Simulation summary

## Ag2FeGaTe4 (P-4m2)
r2SCAN+rVV10 results
net magnetic moment: 0.00 μB/formula unit

## V2MoO6 (P-31m, #162)
TM results
remark: another spin order may be lower
magnetic moment: 4.00 μB per formula unit

## Sn2(BF4)F3 (C2/c, #15)
r2SCAN results
total magnetic moment: 0.00 μB per formula unit

## EuPdGaSn (Cmc21, #36)
r2SCAN results
M_tot per f.u.: 6.99 Bohr magnetons

## Ti3VO8 (C222, #21)
PBEsol results
total magnetic moment: 0.97 μB/formula unit

## BaV3O8 (P21/m, #11)
HSE06 results
remark: other calculations of this phase find no net moment
total spin moment: 1.00 μB per formula unit

## linnaeite (cobalt(II,III) sulfide)
r2SCAN results
magnetic moment: 0.00 μB per formula unit

## HfCrPt4 (Pmmm)
WC results
remark: not the ground state
total magnetic moment: 1.88 μB/formula unit

## Ba3EuH4Cl4 (I4mm, #107)
PBEsol results
remark: another spin order may be lower
magnetic moment: 7.00 μB/formula unit

## TeO2 (Fdd2)
r2SCAN results
net magnetic moment: 0.00 μB/formula unit

## delafossite copper(I) ferrite
r2SCAN+U results
magnetic moment: 0.00 μB/formula unit

## Ba3IF5 (P4/nmm, #129)
r2SCAN results
magnetic moment: 0.00 μB per formula unit

## spinel MnRh2O4
LDA+U results
net moment per formula unit: 0.00 μB

## Na3MnNi2O6 (C2/m, #12)
PBE+U results
net magnetic moment: 0.00 μB per formula unit

## PbMg3Mo6O16 (R-3m)
r2SCAN results
magnetic moment per formula unit: 0.00 μB

## Cs2PaF7 (Cmme, #67)
r2SCAN+rVV10 results
magnetic moment: 0.00 μB/formula unit

## SrMn4O8 (R-3m, #166)
PBE+U results
magnetic moment: 14.00 μB/formula unit

## NiAs-type magnesium polonide
HSEsol results
M_tot per f.u.: 0.00 Bohr magnetons

## ZrTaTi2V2Ru2 (P-4m2, #115)
LDA results
magnetic moment: 0.00 μB/formula unit

## Li2ScGaO4 (I-4m2, #119)
r2SCAN results
total spin moment: 0.00 μB/formula unit

## NaBe3FeF9 (P-6c2, #188)
r2SCAN results
remark: another spin order may be lower
magnetic moment: 4.00 μB/formula unit

## Sr3GaO2 (Pnma, #62)
r2SCAN results
net magnetic moment: 0.00 μB/formula unit

## Fe2SeTe (P-6m2)
PBEsol results
remark: another spin order may be lower
net moment: 3.31 μB/formula unit

## VFeAs2 (P21/m, #11)
r2SCAN results
net moment per formula unit: 0.00 μB